Computed values

compound, symmetry, functional, result, observed
CsPdPb₄, "I4/mcm, tetragonal", r2SCAN meta-GGA, density 8.23 g/cm³; energy above competing phases 17 meV/atom; cohesive energy 2.95 eV/atom; states at Fermi level 0.44 per eV per atom, -
K₂US₄, "I4/mmm, tetragonal", r2SCAN+rVV10, density 3.56 g/cm³; energy above competing phases 60 meV/atom; cohesive energy 4.33 eV/atom, -
U₂RuSb₄, "P4̄m2, tetragonal", r2SCAN+rVV10, density 9.91 g/cm³; energy above competing phases 79 meV/atom; cohesive energy 4.71 eV/atom; states at Fermi level 0.73 per eV per atom, -
HgAl₂Se₄, "I4̄2m, tetragonal", r2SCAN meta-GGA, density 5.24 g/cm³; energy above competing phases 19 meV/atom; cohesive energy 3.35 eV/atom, "HgAl2Se4 (spinel, Fd-3m): density = 6.06 g/cm³ (metastable high-pressure phase, X-ray density)"